Calculated properties

SCAN gives beta-GeTe a cell volume (Z = 4) of 208.2 Å³.

DFT-PBEsol predicts that CdO [I4/mcm] has a cell volume of 271.9 Å³ and a number of formula units Z of 8.

DFT-PBE gives Al2Mo [I41/amd] a volume of the conventional unit cell (24 atoms) of 365.9 Å³ and a volume per atom of 15.24 Å³.

DFT-r2SCAN gives AlGaSr2S5 [Cmc21] a volume of the conventional unit cell of 799.9 Å³ and a number of formula units Z of 4.

PET-OMAD-S (machine-learned potential) gives CdMg3O4 [Pmmm] a volume of the conventional unit cell of 83.54 Å³ and a number of formula units Z of 1.

DFT-r2SCAN gives Hg5Se3Te2 [Imm2] a cell volume of 638.6 Å³ and a number of atoms in the cell of 20.

DFT-PBE predicts that NbScO4 [Cmmm] has a unit cell volume of 145.3 Å³ and a number of atoms in the cell of 12.

PET-OMat-S (machine-learned potential) gives LuOF [R-3m] a unit cell volume (hexagonal axes, Z = 6) of 222.3 Å³.

r2SCAN+rVV10 gives CrAg2O2 [P-3m1] a unit-cell volume of 64.24 Å³, a number of atoms in the cell of 5 and a volume per atom of 12.85 Å³.

DFT-r2SCAN predicts that SrBa4O5 [I4/m] has a unit cell volume of 409.2 Å³, a number of formula units Z of 2 and a volume per atom of 20.46 Å³.

optB88-vdW gives HfSi [Cmcm] a volume of the conventional unit cell of 137.9 Å³ and a number of atoms in the cell of 8.

rev-vdW-DF2 predicts that CaS2C2O6H6 [R-3] has a unit-cell volume (hexagonal axes) of 695.4 Å³, a number of formula units Z of 3 and a volume per atom of 13.64 Å³.

MACE-MPA-0+D3(BJ) (machine-learned potential) gives Sc2O3 [R3m] a unit cell volume (hexagonal axes, 15 atoms) of 184.8 Å³.

DFT-r2SCAN gives InAu3O6 [C2/m] a unit cell volume (Z = 2) of 288.2 Å³ and a volume per atom of 14.41 Å³.

BEEF-vdW gives PdLaAs [I41md] a cell volume V (Z = 4) of 280.1 Å³ and a volume per atom of 23.34 Å³.

DFT-PBE predicts that Ag2CrO4 [Fddd] has a cell volume V of 839.4 Å³ and a number of atoms in the cell of 56.

DFT-r2SCAN gives La3AuAg3 [Imm2] a unit cell volume (Z = 2) of 380.3 Å³.

DFT-PBEsol gives filled skutterudite LaRu4As12 [Im-3] a unit cell volume (34 atoms) of 613.9 Å³.

DFT-r2SCAN gives In3Hf2Sc7Ba2C3O2 [P4mm] a cell volume (19 atoms) of 385.3 Å³.

DFT-r2SCAN gives LaVO3 [Pnma] a volume of the conventional unit cell (20 atoms) of 240.6 Å³.

DFT-PBE gives TlFe3Se3 [P63/m] a conventional cell volume (Z = 2) of 291.0 Å³.

MACE-MPA-0 (machine-learned potential) gives Pd2Co3La [Cmmm] a unit cell volume of 200.5 Å³ and a number of atoms in the cell of 12.

BEEF-vdW predicts that Co3PtN [Pm-3m] has a volume of the unit cell (5 atoms) of 55.75 Å³.

r2SCAN+U predicts that W12Y11SbO48 [Cm] has a cell volume (Z = 2) of 1892 Å³.

DFT-r2SCAN predicts that Ti12Si17As7 [Amm2] has a cell volume (Z = 2) of 1084 Å³.

DFT-PBE predicts that Al2CuFe8Dy [I41/amd] has a conventional cell volume of 649.0 Å³ and a number of atoms in the cell of 48.

PBE0+SOC predicts that In3PAsSb [C2221] has a unit cell volume (24 atoms) of 704.6 Å³.

DFT-PBEsol predicts that AlGaN2 [P2/m] has a unit cell volume of 93.59 Å³ and a number of formula units Z of 2.

DFT-r2SCAN gives NaCl-type ScAs a volume of the conventional unit cell of 164.8 Å³ and a number of formula units Z of 4.

DFT-r2SCAN predicts that Ba4Cu2Sc2O9 [Fmmm] has a cell volume V (68 atoms) of 1088 Å³.

DFT-PBE predicts that NiMnTb3B6 [P63/m] has a conventional cell volume of 312.6 Å³ and a number of formula units Z of 2.

DFT-r2SCAN gives Cu2RbI3 [Cmcm] a volume of the conventional unit cell (24 atoms) of 833.5 Å³.